Computed values

| Crystal | Space group | Functional | Calculated band gap E<sub>g</sub> [eV] | measured |
|---|---|---|---|---|
| zirconium disulfide | Fd-3m, #227 | TASK | 1.25 | ZrS2 (C6, P-3m1): band gap 1.68 eV (indirect) |